NiYSi [Pnma, no. 62] by r2SCAN meta-GGA → plasma energy 3.5 eV, root mean square Fermi speed 0.38 ×10⁶ m/s, states of both spins at Fermi level 0.56 per eV per atom, electron phonon coupling lambda 0.45, transport electron phonon coupling 0.47, phonon energy below which half of the transport coupling lies 16 meV
Ru2LaSi2 [I4/mmm, no. 139] by r2SCAN meta-GGA → plasma energy 4.2 eV, root mean square Fermi speed 0.58 ×10⁶ m/s, states of both spins at Fermi level 0.36 per eV per atom, electron phonon coupling lambda 0.25, transport electron phonon coupling 0.26, phonon energy below which half of the transport coupling lies 15 meV